hexagonal HfZrPt6 in P63/mmc, No. 194 by r2SCAN => optical dielectric constant (real part, 633 nm) 18, ε″(633 nm) 30
trigonal Sc3ZnGa2 in P-3m1, No. 164 by r2SCAN => optical dielectric constant (real part, 633 nm) 1.2, ε″(633 nm) 27
HfPt5Zn4 in P4/mmm by r2SCAN => optical dielectric constant (real part, 633 nm) -11, ε″(633 nm) 14
Y2Rh2Cu in C2/c by r2SCAN => optical dielectric constant (real part, 633 nm) 2.5, ε″(633 nm) 21
CuAs2Se in P3m1 by r2SCAN+rVV10 => optical dielectric constant (real part, 633 nm) 6.7, ε″(633 nm) 11
Hf4GeC2Bi in P-6m2 by r2SCAN => optical dielectric constant (real part, 633 nm) -2.5, ε″(633 nm) 16
orthorhombic SrCaMg4Pt2 in Amm2, No. 38 by r2SCAN => optical dielectric constant (real part, 633 nm) -9.5, ε″(633 nm) 10
tetragonal titanium monotelluride (TiTe) in I41md, No. 109 by r2SCAN => optical dielectric constant (real part, 633 nm) 7.7, ε″(633 nm) 12
trigonal InHfS2 in P3m1, No. 156 by r2SCAN+rVV10 => optical dielectric constant (real part, 633 nm) 1.7, ε″(633 nm) 2.5
cubic MoMn5 in F-43m, No. 216 by r2SCAN => optical dielectric constant (real part, 633 nm) -2.5, ε″(633 nm) 39
tetragonal SrRhAl6 in P4/mmm, No. 123 by r2SCAN => optical dielectric constant (real part, 633 nm) -2.2, ε″(633 nm) 14
tetragonal TaVAl2 in P4/mmm, No. 123 by r2SCAN => optical dielectric constant (real part, 633 nm) -6.6, ε″(633 nm) 19
Ag5Al3 in P1 by r2SCAN => optical dielectric constant (real part, 633 nm) -17, ε″(633 nm) 22
tetragonal YVMnGe2 in I-4m2, No. 119 by r2SCAN => optical dielectric constant (real part, 633 nm) 9.1, ε″(633 nm) 19
tetragonal CaPt2GaGe in P4/nmm, No. 129 by r2SCAN => optical dielectric constant (real part, 633 nm) -11, ε″(633 nm) 13
tetragonal Sc2Mg2Pd in I4/mmm, No. 139 by r2SCAN => optical dielectric constant (real part, 633 nm) -8.7, ε″(633 nm) 15